Calculated properties

r2SCAN+rVV10 run on Al1 Cr1 S3 (No. 36) finished: mean on site force constant (Al) = 217 N/m, mean on site force constant (Cr) = 184 N/m, mean on site force constant (S) = 162 N/m
r2SCAN+rVV10 run on (0001)-oriented In2 Sc1 Se4 surface (No. 166) finished: work function = 3.95 eV
DFT (r2SCAN) run on Ca3 O18 Sc2 Se6 (No. 167) finished: electron effective mass = 3.70 m_e
r2SCAN+U run on perovskite rubidium manganese fluoride (No. 221) finished: calculated least direct gap = 4.53 eV
HSE06+SOC run on junction between Ge and Al0.5625Ga0.4375As0.625P0.375 on GaAs(110) (remark: this method failed a lab check: barrier for electrons) finished: electron barrier from the first layer into the second = 0.188 eV
r2SCAN+SOC run on As1 Cd1 Na1 (No. 62), hole carriers (remark: The undoped crystal's own electrons and holes change the coefficient by 10 μV/K or more up to 10¹⁹ per cm³ at 300 K, up to 10¹⁹ at 600 K and up to 10²⁰ at 900 K, and the second set's often at heavier doping and lower temperature too. Those values, of which some even have their sign reversed, hang on the gap, and on giving electrons and holes the same relaxation time. r2SCAN can close a real gap. HSE06 gives these bands a gap of 0.14 eV) finished: Seebeck coefficient at 300 K (doping 1e+20 per cm³) = 131 μV/K, Seebeck coefficient at 300 K (doping 1e+21 per cm³) = 44 μV/K
DFT (r2SCAN) run on Ir1 Rh1 Sn1 Zn1 (No. 216) finished: mean Bader charge (Rh) = -0.53 e, mean Bader charge (Ir) = -1.02 e, mean Bader charge (Zn) = 0.60 e, mean Bader charge (Sn) = 0.95 e
DFT (r2SCAN) run on NaZnVO4 (I-4) finished: quadrupole coupling size (Zn) = 5.95 MHz, highest NQR line (Zn) = 1.79 MHz, field gradient Vzz (V) = -0.97 ×10²¹ V/m², field gradient's asymmetry (V) = 0.00, quadrupole coupling size (V) = 1.21 MHz, highest NQR line (V) = 0.260 MHz
r2SCAN+D3(BJ) run on NbS2 (niobium disulfide) (No. 166), +1.5% [1-100] uniaxial strain finished: density of states within about 0.2 eV of the Fermi level = 0.621 states/eV per atom, mean Fermi velocity = 4.375 10⁵ m/s, energy relative to the unstrained cell = 1.966 meV/atom, uniaxial stress, positive in tension = 2.086 GPa
DFT (r2SCAN) run on Ba2 Cu1 Ga3 Zn4 (No. 115) finished: quadrupole coupling size (Cu) = 27.5 MHz, highest NQR line (Cu) = 13.7 MHz
DFT (r2SCAN) run on Co3 Pt4 W2 (No. 12) finished: shear modulus = 118 GPa, Young's modulus = 308 GPa, Poisson ratio = 0.31, density = 17.6 g/cm³, hydrostatic bulk modulus = 264 GPa, universal anisotropy index = 0.76
PET-OMat-S (machine-learned potential) run on Co1 Mn3 (No. 221) finished: volume = 11.1 Å³/atom
r2SCAN shifted to the HSE06 gap run on Al1 F6 Ir1 (No. 148) finished: refractive index at long wavelengths = 1.59, electronic permittivity = 2.53, refractive index at 589 nm = 1.60, birefringence at long wavelengths = 0.008, birefringence at 589 nm = 0.010, Abbe number = 63
DFT (r2SCAN) run on As1 C3 Zr4 (No. 194) finished: shear modulus = 135 GPa, Young's modulus = 329 GPa, Poisson ratio = 0.22, density = 6.70 g/cm³, hydrostatic bulk modulus = 196 GPa, universal anisotropy index = 0.07
DFT (r2SCAN) run on La1 O1 P1 Zn1 (No. 129), T/K = 600 finished: median free path (heat carriers) = 13 nm, median speed (heat carriers) = 2.5 km/s, median lifetime (heat carriers) = 5.8 ps
DFT (r2SCAN) run on Mg3GeO (Imma) finished: density = 3.621 g/cm³, mean distance to the nearest neighbour = 2.250 Å, lattice constant a = 5.933 Å, lattice constant b = 8.394 Å, lattice constant c = 5.950 Å, mean distance from Mg to its 2 nearest neighbours = 2.103 Å